Calculated properties

BiTm2Tl3Te6 (space group #12)
functional: r2SCAN+rVV10
remark: 4f levels left out
computed direct band gap: 1.07 eV

DyPmO2Se (space group #11)
functional: hybrid DFT (HSE06)
remark: 4f levels left out
computed direct band gap: 3.77 eV

NbTiZn2O6 (space group #148)
functional: DFT (r2SCAN)
computed direct band gap: 1.81 eV
computed energy gap including spin-orbit interaction: 1.76 eV

MgTl2NaBr5 (space group #36)
functional: r2SCAN+rVV10
computed direct band gap: 3.36 eV
computed energy gap including spin-orbit interaction: 2.58 eV